Calculated properties

| Compound | Space group | Method | Remark | Result |
|---|---|---|---|---|
| Cu2InAlSe3S | #1 | r²SCAN + spin-orbit coupling | The undoped crystal's own electrons and holes change the coefficient by 10 μV/K or more up to 10¹⁹ per cm³ at 900 K, and the second set's often at heavier doping and lower temperature too. Those values hang on the gap, and on giving electrons and holes the same relaxation time. r2SCAN usually makes a gap too narrow. HSE06 gives these bands a gap of 1.55 eV | undoped Seebeck coefficient with scattering by density of states (600 K) -632 μV/K; undoped Seebeck coefficient with scattering by density of states (900 K) -399 μV/K |
| Ba2LaZn2TaO8 | #123 | r²SCAN + spin-orbit coupling | The undoped crystal's own electrons and holes change the coefficient by 10 μV/K or more up to 10¹⁸ per cm³ at 300 K, up to 10¹⁹ at 600 K and up to 10²⁰ at 900 K, and the second set's often at heavier doping and lower temperature too. Those values, of which some even have their sign reversed, hang on the gap, and on giving electrons and holes the same relaxation time. r2SCAN usually makes a gap too narrow. HSE06 gives these bands a gap of 1.27 eV | undoped Seebeck coefficient with scattering by density of states (300 K) -318 μV/K; undoped Seebeck coefficient with scattering by density of states (600 K) -220 μV/K; undoped Seebeck coefficient with scattering by density of states (900 K) -177 μV/K |
| CuInGeSe4 | #82 | HSE06 + spin-orbit coupling | - | undoped Seebeck coefficient with scattering by density of states (900 K) -909 μV/K |
| Sc3OsC4 | #12 | r²SCAN + spin-orbit coupling | The undoped crystal's own electrons and holes change the coefficient by 10 μV/K or more up to 10²¹ per cm³ at 300 K, up to 10²¹ at 600 K and up to 10²¹ at 900 K, and the second set's often at heavier doping and lower temperature too. Those values hang on the overlap, and on giving electrons and holes the same relaxation time. r2SCAN can close a real gap. HSE06 gives these bands no gap | undoped Seebeck coefficient with scattering by density of states (300 K) -10 μV/K; undoped Seebeck coefficient with scattering by density of states (600 K) 4 μV/K; undoped Seebeck coefficient with scattering by density of states (900 K) 16 μV/K |